LaCrRh₆ (P4/mmm) | MACE-MPA-0 (machine-learned potential) | elastic stiffness coefficient c44 63.48 GPa | Poisson's ratio (Voigt–Reuss–Hill average) 0.323 | longitudinal acoustic velocity (polycrystalline average) 4.924 km/s | polycrystalline transverse sound velocity 2.521 km/s | Debye characteristic temperature from elastic data 335.9 K
ordered Cd₀.₂Hg₀.₈Se (I4̄) | DFT-PBEsol | elastic stiffness coefficient c44 22.16 GPa | Poisson's ratio (Voigt–Reuss–Hill average) 0.371 | longitudinal acoustic velocity (polycrystalline average) 3.061 km/s | polycrystalline transverse sound velocity 1.386 km/s | Debye characteristic temperature from elastic data 152.0 K
InAlPSb (P4̄m2) | PET-OMAD-S (machine-learned potential) | elastic stiffness coefficient c44 34.51 GPa | Poisson's ratio (Voigt–Reuss–Hill average) 0.297 | Vickers hardness predicted by an empirical model 4.076 GPa | longitudinal acoustic velocity (polycrystalline average) 4.537 km/s | polycrystalline transverse sound velocity 2.438 km/s | Debye characteristic temperature from elastic data 270.4 K
Mg2HgZn2Te5 (I-4m2) | PET-OMat-S+D3(BJ) (machine-learned potential) | elastic stiffness coefficient c44 20.25 GPa | Poisson's ratio (Voigt–Reuss–Hill average) 0.343 | longitudinal acoustic velocity (polycrystalline average) 3.381 km/s | polycrystalline transverse sound velocity 1.655 km/s | Debye characteristic temperature from elastic data 175.4 K
MgPd₅Zn₂ (I4/mmm) | PET-OMAD-S (machine-learned potential) | elastic stiffness coefficient c44 84.66 GPa | Poisson's ratio (Voigt–Reuss–Hill average) 0.342 | longitudinal acoustic velocity (polycrystalline average) 4.653 km/s | polycrystalline transverse sound velocity 2.281 km/s | Debye characteristic temperature from elastic data 313.9 K
TaTi3C2N2 (P-6m2) | PET-OMat-S (machine-learned potential) | elastic stiffness coefficient c44 75.06 GPa | Poisson's ratio (Voigt–Reuss–Hill average) 0.289 | longitudinal acoustic velocity (polycrystalline average) 7.269 km/s | polycrystalline transverse sound velocity 3.959 km/s | Debye characteristic temperature from elastic data 606.0 K
BaMg2CdGa (I4mm) | PET-MAD-S 1.6 (machine-learned potential) | elastic stiffness coefficient c44 23.22 GPa | Poisson's ratio (Voigt–Reuss–Hill average) 0.299 | longitudinal acoustic velocity (polycrystalline average) 3.526 km/s | polycrystalline transverse sound velocity 1.887 km/s | Debye characteristic temperature from elastic data 207.7 K
Hg₃Zn₅S₆Te₂ (P3m1) | DFT-PBEsol | elastic stiffness coefficient c44 19.06 GPa | Poisson's ratio (Voigt–Reuss–Hill average) 0.341 | longitudinal acoustic velocity (polycrystalline average) 3.860 km/s | polycrystalline transverse sound velocity 1.896 km/s | Debye characteristic temperature from elastic data 221.1 K
TaGaO₂ (R3̄m) | MACE-MPA-0 (machine-learned potential) | elastic stiffness coefficient c44 34.14 GPa | Poisson's ratio (Voigt–Reuss–Hill average) 0.276 | longitudinal acoustic velocity (polycrystalline average) 3.949 km/s | polycrystalline transverse sound velocity 2.199 km/s | Debye characteristic temperature from elastic data 302.2 K
Na₂TaBiO₆ (R3) | SevenNet-l3i5+D3(BJ) (machine-learned potential) | elastic stiffness coefficient c44 42.66 GPa | Poisson's ratio (Voigt–Reuss–Hill average) 0.320 | longitudinal acoustic velocity (polycrystalline average) 5.386 km/s | polycrystalline transverse sound velocity 2.770 km/s | Debye characteristic temperature from elastic data 397.2 K
ZrGaZn₂ (I4/mmm) | PET-OMAD-S (machine-learned potential) | elastic stiffness coefficient c44 15.99 GPa | Poisson's ratio (Voigt–Reuss–Hill average) 0.373 | longitudinal acoustic velocity (polycrystalline average) 4.173 km/s | polycrystalline transverse sound velocity 1.878 km/s | Debye characteristic temperature from elastic data 247.6 K
Co₂Al₃ (P3̄m1) | EAM (force field) | elastic stiffness coefficient c44 27.24 GPa | Poisson's ratio (Voigt–Reuss–Hill average) 0.385 | longitudinal acoustic velocity (polycrystalline average) 5.389 km/s | polycrystalline transverse sound velocity 2.327 km/s | Debye characteristic temperature from elastic data 314.0 K
Ti2GaAl3 (R-3m), on the lattice of Hf2GaAl3 | DFT-HSE06 | elastic stiffness coefficient c44 77.11 GPa | Poisson's ratio (Voigt–Reuss–Hill average) 0.147 | longitudinal acoustic velocity (polycrystalline average) 6.804 km/s | polycrystalline transverse sound velocity 4.378 km/s | Debye characteristic temperature from elastic data 556.3 K
ZnSiO3 (R32) | SevenNet-l3i5 (machine-learned potential) | elastic stiffness coefficient c44 75.36 GPa | Poisson's ratio (Voigt–Reuss–Hill average) 0.343 | longitudinal acoustic velocity (polycrystalline average) 7.627 km/s | polycrystalline transverse sound velocity 3.727 km/s | Debye characteristic temperature from elastic data 594.4 K
chalcopyrite AgAlS₂ (I4̄2d) | DFT-r2SCAN | elastic stiffness coefficient c44 23.82 GPa | Poisson's ratio (Voigt–Reuss–Hill average) 0.369 | longitudinal acoustic velocity (polycrystalline average) 5.015 km/s | polycrystalline transverse sound velocity 2.288 km/s | Debye characteristic temperature from elastic data 277.5 K
ordered YGa₀.₅Al₀.₅ (P4/mmm) | PET-OMAD-S (machine-learned potential) | elastic stiffness coefficient c44 58.19 GPa | Poisson's ratio (Voigt–Reuss–Hill average) 0.270 | longitudinal acoustic velocity (polycrystalline average) 4.625 km/s | polycrystalline transverse sound velocity 2.596 km/s | Debye characteristic temperature from elastic data 305.7 K